DFT results

According to r²SCAN+U, NiGaO3 [P-1] has an effective electron mass at 29° to the c direction of 1.6 m_e, a m_e* (42° from [100]) of 2.7 m_e and an effective electron mass at 29° to the b* axis of 18 m_e.
At the DFT-HSE06 level, CaCuF5 [C2/c] shows a theoretical band-gap energy of 3.59 eV.
At the DFT-HSE06 level, a nearest-neighbor Mg_In–Mo_In pair in bixbyite In2O3 shows an association energy (positive means attraction) for (Mg_In-Mo_In)•• from Mg_In′ + Mo_In••• of 1.22 eV and an association energy (positive means attraction) for (Mg_In-Mo_In)• from Mg_In′ + Mo_In•• of 0.86 eV.
According to r²SCAN shifted to the HSE06 gap, AcB2O4Br [P-1] has an E_onset (direct absorption, α = 1/μm) of 6.19 eV, a theoretical energy difference ΔE (absorption onset minus band gap) of 0.29 eV, an E_onset (direct absorption, α = 10/μm) of 6.89 eV, an α at 589 nm (direct transitions only) of 0.00 per μm and a photovoltaic efficiency limit of a 0.5 μm film from direct optical transitions of 0.0 %.